Calculated properties

DFT (r2SCAN) predicts that a Cd$_\text{In}$ center (next to 2 Ga and 10 In) in In$_6$Ga [C2/m] (substitution level 1/24) has a density of states within about 0.4 eV of the Fermi energy of 0.373 states/eV per atom.
DFT (r2SCAN) gives CoAu3In3Sn [Pmm2] (spins ferromagnetic) a density of states within about 0.4 eV of the Fermi energy of 0.361 states/eV per atom, a spin polarisation near the Fermi level of -15.50 % and a highest spin magnetic moment among all atomic sites of 1.553 Bohr magnetons.
r²SCAN+SOC predicts that Pt substituting for Au (next to 6 Au and 6 Cu) in Au7Cu2 [P-31m] (1 in 21) (remark: doubtful) has a density of states within about 0.4 eV of the Fermi energy of 0.259 states/eV per atom.
SG4 predicts that an In$_\text{Mg}$ center in MgSn$_2$ [P-62m] (substitution level 1/12) has a density of states within about 0.4 eV of the Fermi energy of 0.514 states/eV per atom.